Simulation summary

Br$_{13}$Cd$_{3}$Cs$_{7}$ (I4/mcm, no. 140) | r²SCAN+rVV10 | hull distance 9 meV/atom | cohesive energy 2.93 eV atom⁻¹ | volumetric mass density 4.34 g/cc
Bi$_{2}$O$_{9}$SrTa$_{2}$ (Cmc2$_{1}$, no. 36) | r²SCAN+rVV10 | hull distance 120 meV/atom | cohesive energy 6.06 eV atom⁻¹ | volumetric mass density 7.35 g/cc | SOC-corrected formation energy -2.482 eV atom⁻¹ [measured: density = 8.801 g/cm³ (from XRD lattice parameters)]
AcS$_{6}$Tb$_{3}$ (P2$_{1}$/m, no. 11) | r²SCAN+rVV10 (remark: 4f levels left out) | hull distance 0.0 meV/atom | volumetric mass density 6.05 g/cc | SOC-corrected formation energy -2.472 eV atom⁻¹
Fe2Ta2O7 (C2/m) | r²SCAN+U | hull distance 84 meV/atom | volumetric mass density 6.34 g/cc | SOC-corrected formation energy -2.523 eV atom⁻¹